Simulation summary

TiTaSi₄ (No. 38) / PET-OMat-S (machine-learned potential) / unit cell volume 176.2 Å³ / number of atoms in the cell 12
KBiTe₂ (No. 166) / MACE-MPA-0 (machine-learned potential) / unit cell volume (hexagonal axes, Z = 3) 454.1 Å³
Ba₂BiNbO₆ (No. 12) / DFT (PBEsol) / unit cell volume (20 atoms) 309.9 Å³
FeNi2BeB2 (Fmm2) / DFT (r2SCAN) / unit cell volume (24 atoms) 199.2 Å³